YAlTiO5 in Pbam, at 600 K by DFT (r2SCAN) => cubic forces at classical thermal displacements percent of harmonic 18, four phonon percent of heat carrying phonons scattering 8, tunnelling percent of conductivity 26